Computed values

Compound & Symmetry & Functional & Remark & Result \\
\hline
Mg₂STe & R3m & HSE06 hybrid DFT & - & cell volume V (hexagonal axes) 333.9 Å³; number of formula units Z 3; volume per atom 27.82 Å³ \\
Ag₃TaS₄ & P4̄3m & r2SCAN+rVV10 & - & volume of the unit cell 217.7 Å³; number of atoms in the cell 8 \\
BaGdThAs₃ & P3m1 & r2SCAN+rVV10 & - & unit cell volume 176.9 Å³; number of atoms in the cell 6 \\
Mg2Cu3Au4 & C2/m & r2SCAN meta-GGA & - & unit cell volume (Z = 2) 276.7 Å³; volume per atom 15.37 Å³ \\
ordered HgS₀.₂₅Se₀.₇₅ & Cm & DFT (PBEsol) & - & volume of the unit cell 447.3 Å³; number of atoms in the cell 16 \\
SnAsSe & Pnna & r2SCAN+rVV10 & - & conventional cell volume (Z = 8) 701.8 Å³ \\
Sr₂HfGeO₆ & Fm3̄m & r2SCAN meta-GGA & - & unit cell volume (40 atoms) 492.8 Å³ \\
ScAl₂Ga₂N₅ & I4̄m2 & HSE06 hybrid DFT & - & volume of the conventional unit cell (20 atoms) 230.9 Å³ \\
KClF₆ & R3̄ & r2SCAN meta-GGA & doubtful: two programs disagree under PBEsol & unit-cell volume (hexagonal axes, Z = 3) 337.2 Å³ \\
chalcopyrite MgGeAs₂ & - & OFR2 & - & cell volume V 389.2 Å³; number of atoms in the cell 16; volume per atom 24.32 Å³ \\
BiBrCl6 & C2 & vdW-DF3-opt2 & - & unit cell volume 493.9 Å³; number of formula units Z 2 \\
Ag₇V₁₈O₄₈ & P1 & r2SCAN+U & - & unit-cell volume 916.9 Å³; number of formula units Z 1 \\
LaMnSbO6 & P312 & DFT (PBEsol) & - & unit cell volume 117.7 Å³; number of formula units Z 1 \\
CdGa2S4 & P-3m1 & r2SCAN+rVV10 & - & unit cell volume (Z = 1) 150.9 Å³ \\
CaF2-type PtAl₂ & - & BEEF-vdW & - & unit cell volume (12 atoms) 211.6 Å³; volume per atom 17.64 Å³ \\
Ba₃As₂Bi & P6̄2m & optB88-vdW & - & volume of the unit cell (12 atoms) 472.0 Å³ \\
KIrSe₂ & R3̄m & BLYP & - & unit cell volume (hexagonal axes) 296.9 Å³; number of formula units Z 3; volume per atom 24.74 Å³ \\
AuSn₂Sb & R3̄m & MACE-MPA-0 (machine-learned potential) & - & unit-cell volume (hexagonal axes) 317.5 Å³; number of atoms in the cell 12; volume per atom 26.46 Å³ \\
Y₅Cu & P4/mmm & r2SCAN meta-GGA & - & unit-cell volume 175.7 Å³; number of atoms in the cell 6 \\
SrPb₃TiVO₈ & Amm2 & r2SCAN meta-GGA & - & volume of the conventional unit cell (28 atoms) 389.1 Å³ \\
MoPd₃ & R3̄m & r2SCAN meta-GGA & - & cell volume V (hexagonal axes) 179.8 Å³; number of formula units Z 3 \\
Cd₂Hg₂ZnTe₅ & R3m & r2SCAN meta-GGA & - & unit cell volume (hexagonal axes) 1020 Å³; number of atoms in the cell 30 \\
Pt₅Cu₄ & I4/mmm & MACE-MPA-0 (machine-learned potential) & - & volume of the unit cell 254.6 Å³; number of formula units Z 2 \\
CoAl & P213 & HSEsol & - & conventional cell volume 91.18 Å³; number of formula units Z 4 \\